When AgBF4 [Pnma] is calculated with r2SCAN, the Fröhlich polaron constant α of conduction electrons is 6.02 and the effective longitudinal optical phonon frequency is 29 meV.
When SbF4 [P21/c] is calculated with r2SCAN+rVV10, the per-atom electron population of the occupied Sb(5s) states is 1.2, the band center ε_5s − E_VBM of occupied Sb states is -5.79 eV, the per-atom electron population of the occupied Sb(5p) states is 0.9, the band center ε_5p − E_VBM of occupied Sb states is -4.43 eV, the per-atom electron population of the occupied F(2p) states is 5.6 and the band center ε_2p − E_VBM of occupied F states is -3.08 eV.
We ran r2SCAN on YAuAl4Ge2 [R-3m] and found that its 450 nm reflectance is 51 %, its 550 nm reflectance is 51 %, its 633 nm reflectance is 45 % and its 650 nm reflectance is 45 %.
We ran r2SCAN+U on Mg2NbMoO6 [R3] and found that its principal EFG component V_zz at the Nb site is 1.36 ×10²¹ V/m², its EFG asymmetry parameter η at the Nb site is 0.00, its magnitude of the Nb quadrupole coupling constant is 10.5 MHz, its position of the highest-frequency peak in the niobium NQR spectrum is 1.75 MHz, its principal EFG component V_zz at the Mo site is 0.77 ×10²¹ V/m² and its EFG asymmetry parameter η at the Mo site is 0.00.
When PuCo2B2 [I4/mmm] is calculated with r2SCAN, the modulus of rigidity is 95 GPa and the E-modulus is 233 GPa.
We ran r2SCAN on the (10-11) surface of CaGa2As2 [P63/mmc] (ending in half a plane of CaGa2 over Ga, from the bulk band edges) and found that its VBM depth below vacuum is 3.29 eV.
When Ta2TiFe3As3 [Amm2] is calculated with r2SCAN (remark: doubtful: it relaxed to a cell whose proportions differ from the given one's by over 8%), the volume per atom is 14.2 Å³/atom.
We ran r2SCAN+rVV10 on CrTeI [Pmmn] and found that its per-atom electron population of the occupied Cr(3d) states is 4.8, its occupied Cr 3d band centre relative to E_F is -2.22 eV, its per-atom electron population of the occupied Te(5s) states is 1.8, its occupied Te 5s band centre relative to E_F is -11.15 eV, its per-atom electron population of the occupied Te(5p) states is 4.4 and its occupied Te 5p band centre relative to E_F is -2.75 eV.
We ran PBEsol on LaGeNO2 [Imma] (remark: doubtful) and found that its m_h* (harmonic average over directions) is 0.837 m0.
We ran r2SCAN on NiRh2S4 [Imma] and found that its minimum rhodium–sulfur bond distance d_min is 2.25 Å and its minimum nickel–sulfur bond distance d_min is 2.29 Å.
We ran r2SCAN+rVV10 on CrO3 [Amm2] and found that its energy above hull (E_hull) is 101 meV/atom, its cohesive energy of the solid is 4.67 eV/atom and its density ρ is 2.88 g/cm^3. In the lab, CrO3 (Ama2) shows a cohesive energy of 1733.6 kJ/mol (298.15 K, atomisation enthalpy at 298 K) and a density of 2.82 g/cm³ (single crystal, X-ray density, X-ray diffraction).
When LaTi2Sn [Cmcm] is calculated with r2SCAN, the modulus of rigidity is 38.1 GPa, the E-modulus is 97.1 GPa, the Poisson ratio is 0.28, the density ρ is 5.96 g/cm^3, the bulk modulus B is 72.4 GPa and the elastic anisotropy (universal index) is 1.6.